Computed values

Compound  Space group  Case  Method  Remark  Result
chalcopyrite BCuTe2  -  (110) facet  r2SCAN+rVV10  -  surface ionisation energy 4.86 eV
W0.5Mo0.5B  I41/amd  random alloy  r2SCAN meta-GGA  -  heat of mixing -6.7 meV atom⁻¹; regular-solution interaction parameter -0.054 eV per shared site; mass per unit volume 12.13 g/cm3; (V − V_Vegard)/V_Vegard 0.0 %
Be2Ge2P3Sb  C2  -  DFT (PBEsol)  doubtful: the gap is so narrow that the bands may be inverted  me* 0.31 m_0
GaLiSTe  I212121  -  derived from AMSET without the carriers' screening of phonons (r2SCAN's bands fitted to HSE06's, with spin-orbit coupling), and from the phonons' Boltzmann equation (r2SCAN)  -  figure of merit zT at 600 K and optimal electron doping, with κl scaled from its 300 K value 0.164
NiSZr3  Pnma  -  r2SCAN meta-GGA  -  Vzz at the Ni nucleus -6.07 ×10²¹ V/m²; (Vxx − Vyy)/Vzz at the Ni site 0.48; size of the Ni NMR quadrupolar coupling CQ 23.8 MHz; highest Ni NQR frequency 12.3 MHz; Vzz at the S nucleus -2.07 ×10²¹ V/m²; (Vxx − Vyy)/Vzz at the S site 0.90
LaLuO3  Pnma  point defect V_O, site 4c at 0.45 0.25 0.62  r2SCAN with HSE06 band edges  further charges may be stable  0–0 transition energy for electron capture starting from charge state +2 3.28 eV; Franck–Condon relaxation energy on electron trapping by the +2 charge state 0.81 eV; average phonon energy ⟨ħω⟩ for electron trapping at a defect of charge +2 49 meV; lower bound on the Huang–Rhys factor S for electron capture in charge state +2 16.7; classical electron capture barrier ΔEb (initial charge +2) 1.88 eV; peak photon energy emitted if electron capture by the +2 charge state is radiative 2.47 eV
Ga2LiPt2Th  P-3m1  -  r2SCAN meta-GGA  -  ε2^inter(3 eV) 9.2; ε2^inter(5 eV) 8.2
K3LiPa3Se8  R-3m  -  r2SCAN+rVV10  -  Vzz at the K nucleus -1.23 ×10²¹ V/m²; (Vxx − Vyy)/Vzz at the K site 0.77; size of the K NMR quadrupolar coupling CQ 1.79 MHz; highest K NQR frequency 0.982 MHz; Vzz at the Li nucleus 0.026 ×10²¹ V/m²; (Vxx − Vyy)/Vzz at the Li site 0.00
O5PW  Pna21  (100) facet, top layer O, then P, from the bulk band edges  r2SCAN+U  -  surface ionisation energy 8.08 eV
AuIn7  Fm-3m  -  r2SCAN meta-GGA  -  formation energy 0.00 eV/atom
a-InGaZnO4  -  palladium-on-indium substitution  HSE06 hybrid DFT  this method failed its lab check; a learned potential made the glass; often metastable  σ[ε(-1/-2)] over sites, level referenced to the VBM 0.47 eV; σ[ε(-2/-3)] over sites, level referenced to the VBM 0.55 eV; σ[ε(-1/-3)] over sites, level referenced to the VBM 0.39 eV
monolayer MoSSe (S side down) on Ag(100)  -  -  r2SCAN+rVV10  -  unrelaxed work of adhesion 0.801 J/m²; vertical separation dz at the interface 2.572 angstrom; WF of the contact 4.361 eV
C6H4N2O6  P21/c  -  r2SCAN+rVV10  -  mean Bader basin volume V_Bader of C 8.9 Å3; mean Bader basin volume V_Bader of H 3.4 Å3; mean Bader basin volume V_Bader of O 15.3 Å3; mean Bader basin volume V_Bader of N 6.9 Å3
Ba3O9Sc2W  P-3m1  -  r2SCAN meta-GGA  -  splitting of the top two valence bands 0.01 eV
FeLa2NaO6  R-3  point defect Ti_La, 1 in 6  r2SCAN meta-GGA  doubtful  total spin moment per cell 8 μ_B; largest single-site spin moment (m_max) 2.433 μ_B
WTcSiP  Pmm2  spin-orbit: if heavy  Ziman's formula (on r2SCAN's electron-phonon coupling, with PBEsol's spin-orbit correction)  -  (1/ρ)(dρ/dT) of the phonon-limited resistivity at 300 K in r2SCAN with any SOC correction 0.385 % per K
Ir2MgRh  Imm2  -  r2SCAN meta-GGA  -  average QTAIM charge of Mg 1.62 e; average QTAIM charge of Rh -0.44 e; average QTAIM charge of Ir -0.59 e
Sr2LaBiO6  C2/m  -  r2SCAN meta-GGA  -  pressure derivative of the band gap 43.5 meV/GPa; computed volume deformation potential of the band gap aV -5.06 eV; computed hydrostatic deformation potential of the lowest direct gap (dE/d ln V) -6.42 eV; incompressibility K 116 GPa
AgCl6Pb2Tl  R3  -  r2SCAN+rVV10  -  me* 1.40 m_0
UIBr3  C2/m  -  r2SCAN+rVV10  -  me* 6.50 m_0
Rb2KBiF6  Fm-3m  (100) surface, ending in KBiF4 over F, from the bulk band edges  HSE06 hybrid DFT  -  surface ionisation energy 4.97 eV
As2NZr6  C2/m  -  r2SCAN meta-GGA  -  mean Bader basin volume V_Bader of Zr 17.8 Å3; mean Bader basin volume V_Bader of As 24.1 Å3; mean Bader basin volume V_Bader of N 12.5 Å3
GaIrTi6  Pm-3  -  DFT (PBEsol)  -  G-modulus 29 GPa; tensile modulus 81 GPa
cubic H3La  -  -  r2SCAN meta-GGA  -  per-atom electron population of the occupied La(5d) states 1.8; normalized first moment of the occupied La 5d projected density of states about the VBM -5.08 eV; per-atom electron population of the occupied La(4f) states 0.2; normalized first moment of the occupied La 4f projected density of states about the VBM -3.69 eV; per-atom electron population of the occupied H(1s) states 1.1; normalized first moment of the occupied H 1s projected density of states about the VBM -4.87 eV
Nb3ICl7  P3m1  -  HSE06 hybrid DFT  -  largest magnitude of the magnetisation integrated over one Nb-centred atomic sphere 0.17 μ_B
HfSc3Zr  C2/m  -  r2SCAN meta-GGA  -  DOS at EF with SOC 1.29 per eV per atom; SOC-corrected cohesive energy 4.67 eV/atom
amorphous Te77Sb23  -  -  r2SCAN+rVV10  a learned potential made the glass; this method failed its lab check; its conductivities tend to be low  thermal conductivity at 600 K from Allen-Feldman theory 0.162 W/m-K
Ba2CaF6  Immm  interstitial H, in the growth that favours it most  r2SCAN with HSE06 band edges  -  formation energy in the +1 charge state with the Fermi level at the valence band maximum -3.62 eV; formation energy in the 0 charge state with the Fermi level at the valence band maximum 3.02 eV; formation energy in the -1 charge state with the Fermi level at the valence band maximum 7.84 eV
Al4O7Pb  Pmn21  -  r2SCAN meta-GGA  -  formation energy relative to the convex hull 56 meV atom⁻¹; E_coh per atom 6.00 eV/atom; mass per unit volume 4.37 g/cm3; energy of formation including the spin-orbit interaction -2.883 eV/atom
NbO6V2  P1  -  r2SCAN+U and HSE06  -  high-frequency relative permittivity 5.35; ε0 − ε∞ 12.5; index of refraction (n) 2.31; birefringence magnitude 0.148; reflectance R (hν < Eg) 0.157; electronic part of the polarisability (αel) 14.6 Å³ per formula unit
Ca5F22Zr3  P21212  at 300 K  r2SCAN meta-GGA  -  κph 1.4 W/m-K; κL (isotopically pure) 1.5 W/m-K; κ_lat (grain size 100 nm) 1.4 W/m-K; phonon thermal diffusivity 0.50 mm²/s; isochoric heat capacity Cv 2.88 MJ/(m³ K); heat-capacity-weighted mean anharmonic linewidth relative to frequency (%) 4.1
C6H6ClN  Pnma  -  r2SCAN+rVV10  -  size of the Cl NMR quadrupolar coupling CQ 67.2 MHz; highest Cl NQR frequency 33.6 MHz